DFT results

With r2SCAN, we obtain for Cu2 Hf1 O3 (space group P1̄, No. 2) a unit cell volume (60 atoms) of 719.4 Å³ and a volume per atom of 11.99 Å³.

Calculations on Ag3 Au1 In2 La2 Mg2 (space group C2, No. 5) with HSE06 yield a unit cell volume of 481.8 Å³, a number of formula units Z of 2 and a volume per atom of 24.09 Å³.